Calculated properties

With r2SCAN meta-GGA, we obtain for Ti4VSi3 in I4/mcm a permittivity at 633 nm (ε1) of 6.0 and a permittivity at 633 nm (ε2) of 17.
Calculations on Ta₅Al₃B in #193 with r2SCAN meta-GGA yield a permittivity at 633 nm (ε1) of 7.0 and a permittivity at 633 nm (ε2) of 26.
Calculations on Ni₄RhGa₅ in #123 with r2SCAN meta-GGA yield a permittivity at 633 nm (ε1) of 0.51 and a permittivity at 633 nm (ε2) of 11.
Calculations on TaFeNiAl in #216 with r2SCAN meta-GGA yield a permittivity at 633 nm (ε1) of 12 and a permittivity at 633 nm (ε2) of 25.
With r2SCAN meta-GGA, we obtain for VMo₂Ir₃ in #47 a permittivity at 633 nm (ε1) of 5.8 and a permittivity at 633 nm (ε2) of 35.
With r2SCAN meta-GGA, we obtain for CaNi₂Si in #63 a permittivity at 633 nm (ε1) of -2.2 and a permittivity at 633 nm (ε2) of 16.
With r2SCAN meta-GGA, we obtain for ScMg₂Zr in #123 a permittivity at 633 nm (ε1) of -2.7 and a permittivity at 633 nm (ε2) of 26.
Calculations on TaPd5Pt2 in Pbam with r2SCAN meta-GGA yield a permittivity at 633 nm (ε1) of -8.0 and a permittivity at 633 nm (ε2) of 33.
With r2SCAN meta-GGA, we obtain for ZrIr₂Si₂ in #139 a permittivity at 633 nm (ε1) of 1.2 and a permittivity at 633 nm (ε2) of 16.
Calculations on HgPtCl₅ in #15 with r2SCAN+rVV10 yield a permittivity at 633 nm (ε1) of 4.8 and a permittivity at 633 nm (ε2) of 0.74.
With r2SCAN meta-GGA, we obtain for Pd₆Bi₂P in #225 a permittivity at 633 nm (ε1) of -3.0 and a permittivity at 633 nm (ε2) of 24.
With r2SCAN meta-GGA, we obtain for BaPdGe in #198 a permittivity at 633 nm (ε1) of 4.6 and a permittivity at 633 nm (ε2) of 17.